First-principles data

compound	space group	theory	volume of the conventional unit cell (Z = 4) [Å³]
NiAl2	Fm-3m	PBEsol	179.2